Within PBEsol, Cu4TiGeS6 in Cm, No. 8 is found to have a cell volume V of 431.5 Å³ and a number of atoms in the cell of 24.
Ag6SnSb in Pmm2 was studied in PBE, where its cell volume V (8 atoms) equals 160.2 Å³ and its volume per atom equals 20.02 Å³.
ScTa2Ru intermetallic in Immm, No. 71 was studied in r²SCAN, where its cell volume V equals 139.2 Å³, its number of formula units Z equals 2 and its volume per atom equals 17.40 Å³.
Al2B3N5 in I-4m2, No. 119 was studied in PET-MAD-S 1.6 (machine-learned potential), where its cell volume V (20 atoms) equals 150.7 Å³ and its volume per atom equals 7.535 Å³.
the strontium indium phosphide Sr3InP3 in Cmce, No. 64 was studied in r2SCAN+rVV10, where its cell volume V (56 atoms) equals 1584 Å³.
Within PBE+U, the potassium copper iron fluoride K4Cu3FeF12 in Amm2, No. 38 is found to have a cell volume V of 572.4 Å³ and a number of atoms in the cell of 40.
the hafnium zirconium rhodium arsenide HfZrRh2As2 in P-4m2, No. 115 was studied in BEEF-vdW, where its cell volume V equals 114.0 Å³ and its number of atoms in the cell equals 6.
Within PBEsol+U, BaLaZr2O5 in P4/mmm is found to have a cell volume V of 135.3 Å³, a number of atoms in the cell of 9 and a volume per atom of 15.03 Å³.
Within r²SCAN, Hf4Co3Rh intermetallic in R-3m, No. 166 is found to have a cell volume V (hexagonal axes, 24 atoms) of 391.7 Å³.
Within LDA, the iridium tungsten oxide IrWO5 in Amm2, No. 38 is found to have a cell volume V (14 atoms) of 177.9 Å³ and a volume per atom of 12.71 Å³.
PdZr8P4Se8 in R3m, No. 160 was studied in r²SCAN, where its cell volume V (hexagonal axes) equals 1399 Å³, its number of atoms in the cell equals 63 and its volume per atom equals 22.20 Å³.
Within r2SCAN+rVV10, SnSiO4 in C2, No. 5 is found to have a cell volume V of 1945 Å³, a number of formula units Z of 26 and a volume per atom of 12.47 Å³.
Within r²SCAN, BaSbS2F in P4/nmm, No. 129 is found to have a cell volume V (Z = 2) of 240.5 Å³.
Na2Zn2PSb in P4mm, No. 99 was studied in PBEsol, where its cell volume V equals 126.3 Å³, its number of formula units Z equals 1 and its volume per atom equals 21.05 Å³.
C2H6OSe in P-1, No. 2 was studied in r2SCAN+rVV10, where its cell volume V equals 188.8 Å³, its number of atoms in the cell equals 20 and its volume per atom equals 9.440 Å³.
Sn2SSe in R-3m, No. 166 was studied in LDA, where its cell volume V (hexagonal axes) equals 292.8 Å³ and its number of formula units Z equals 3.
Within PET-OMAD-S (machine-learned potential), MgTiGa2 in P4/mmm is found to have a cell volume V of 63.57 Å³, a number of atoms in the cell of 4 and a volume per atom of 15.89 Å³.
Sn2SSe2Te in P3m1, No. 156 was studied in LDA, where its cell volume V equals 151.0 Å³ and its number of atoms in the cell equals 6.
Within r²SCAN, the titanium carbide Ti6C in Cmmm, No. 65 is found to have a cell volume V (Z = 2) of 218.0 Å³.
GeO2 in I41/amd was studied in PBEsol, where its cell volume V equals 126.1 Å³, its number of atoms in the cell equals 12 and its volume per atom equals 10.51 Å³.
the hafnium ruthenium aluminum carbide Hf4RuAlC2 in P-6m2, No. 187 was studied in r²SCAN (remark: doubtful), where its cell volume V (8 atoms) equals 126.1 Å³.
Within PBEsol, the silver copper selenide AgCuSe in P63/mmc, No. 194 is found to have a cell volume V (6 atoms) of 102.3 Å³ and a volume per atom of 17.04 Å³.
Within r²SCAN, In5Sn7 intermetallic in Pmm2, No. 25 is found to have a cell volume V (12 atoms) of 323.3 Å³.
CaZrBi in P4/nmm was studied in r²SCAN, where its cell volume V equals 167.5 Å³, its number of atoms in the cell equals 6 and its volume per atom equals 27.91 Å³.